Simulation summary

When Al₃Cu₂₆PtSc₆(102) surface [P4̄m2] is calculated with r²SCAN, the surface formation energy is 1.74 J m⁻².